Compound, Space group, Functional, Result
ZrNb₇, "R3̄m, #166", r2SCAN meta-GGA, cell volume (hexagonal axes) 891.4 Å³; number of atoms in the cell 48
Y3InO, Pm-3m, DFT (PBEsol), cell volume 105.1 Å³; number of atoms in the cell 5; volume per atom 21.02 Å³
CaH₄O₂Br₂, "C2/m, #12", SevenNet-0 (machine-learned potential), cell volume (18 atoms) 351.3 Å³
AlP, "P4₂/mnm, #136", r2SCAN meta-GGA, cell volume (Z = 4) 172.0 Å³
HgSnAsSb, "R3m, #160", optB88-vdW, "cell volume (hexagonal axes, Z = 3) 394.3 Å³"
Hf5Zn2Ga, I4/mmm, PET-MAD-S 1.6 (machine-learned potential), cell volume 299.5 Å³; number of formula units Z 2; volume per atom 18.72 Å³
AlMoO₂(OH)₂, "Fdd2, #43", r2SCAN meta-GGA, cell volume (Z = 8) 523.5 Å³; volume per atom 8.180 Å³
Re₂Al, "I4/mmm, #139", vdW-DF2, cell volume 91.56 Å³; number of formula units Z 2
Li₂Tl₂SSe₃, "C2, #5", r2SCAN meta-GGA, cell volume 422.4 Å³; number of formula units Z 2
rutile TiO₂, "P4₂/mnm, #136", DFT (PBE), cell volume (6 atoms) 64.20 Å³
BaSrPb2S4O16, Pm, MACE-MPA-0 (machine-learned potential), cell volume 342.9 Å³; number of formula units Z 1
ScInYN₃, "C2/m, #12", PET-OMat-S (machine-learned potential), cell volume (Z = 4) 316.1 Å³
CsYTe₃O₈, "R3̄, #148", HSE06 hybrid DFT, cell volume (hexagonal axes) 1358 Å³; number of formula units Z 6
Hf₂VMn₃, "R3̄m, #166", r2SCAN meta-GGA, cell volume (hexagonal axes) 284.0 Å³; number of atoms in the cell 18
RbCdInI₅Br, "P1, #1", DFT (PBEsol), cell volume (9 atoms) 384.4 Å³
SbN, "P6₃mc, #186", r2SCAN meta-GGA, cell volume 87.16 Å³; number of formula units Z 2